r²SCAN gives Sr2Zn3Ga (Cm, no. 8) a C44 of 25.7 GPa, a C55 of 17.2 GPa, a C66 of 27.8 GPa, a C15 of 2.2 GPa, a C25 of 9.3 GPa and a C35 of -0.9 GPa.